With r2SCAN meta-GGA, we obtain for Ti6Nb2VZn3 (space group No. 65) (+2.4% biaxial strain in the (001) plane) a lowest ω_opt(Γ) (< 0 if imaginary) of 42.92 1/cm.

Calculations on Bi2OS2 (space group No. 129) (+3% biaxial strain in the (001) plane) with vdW-DF-C09 yield a lowest ω_opt(Γ) (< 0 if imaginary) of 13.73 1/cm.

Calculations on B1 HfC (+0.5% uniaxial strain along [110]) with HSE06 hybrid DFT yield a lowest ω_opt(Γ) (< 0 if imaginary) of 414.7 1/cm.

With DFT (PBEsol), we obtain for Sr2P2O2S3 (space group No. 12) a lowest ω_opt(Γ) (< 0 if imaginary) of -238.8 1/cm.

With HSE06 hybrid DFT, we obtain for ZrPt3Si2 (space group No. 191) (on the lattice of ZrCo3Si2) a lowest ω_opt(Γ) (< 0 if imaginary) of -82.14 1/cm.

With r2SCAN meta-GGA, we obtain for Mg2CdO3 (space group No. 139) a lowest ω_opt(Γ) (< 0 if imaginary) of 139.5 1/cm.

With DFT (PBEsol), we obtain for hexagonal BaBr2 (space group No. 189) (+1.5% uniaxial strain along [1-100]) a lowest ω_opt(Γ) (< 0 if imaginary) of 39.57 1/cm, an average ε∞ of 3.885 and a mean long-wavelength refractive index of 1.971. In the lab, unstrained BaBr2 (Pnma) shows a refractive index of 1.75 (at 589 nm, 298 K).

Calculations on SrSiNb2O8 (space group C2/m) with SevenNet-0 (machine-learned potential) yield a lowest ω_opt(Γ) (< 0 if imaginary) of 70.47 1/cm.

With DFT-LDA, we obtain for AgNCO (space group Cmcm) (+1% biaxial strain in the (100) plane) (remark: doubtful: it relaxed to a cell whose proportions differ from the given one's by over 8%) a lowest ω_opt(Γ) (< 0 if imaginary) of 20.17 1/cm.

With SevenNet-l3i5 (machine-learned potential), we obtain for Ca2Ag3Sn (space group R-3m) a lowest ω_opt(Γ) (< 0 if imaginary) of 33.62 1/cm.

Calculations on CoNiCd2 (space group No. 123) with DFT (PBEsol) yield a lowest ω_opt(Γ) (< 0 if imaginary) of 108.6 1/cm.

Calculations on BaAg2GaGe (space group No. 107) with HSE06 hybrid DFT yield a lowest ω_opt(Γ) (< 0 if imaginary) of 45.28 1/cm.